Simulation summary

crystal, symmetry, functional, result
TeBr, P-1, r2SCAN+D3(BJ), volume 33.2 Å^3/atom
Ho2Au, Pnma, r²SCAN, rigidity modulus 25.6 GPa; Young's modulus E 68.5 GPa; Poisson's coefficient ν 0.34; crystallographic density Dx 11.5 g/cm^3; K 69.5 GPa; A^U 0.87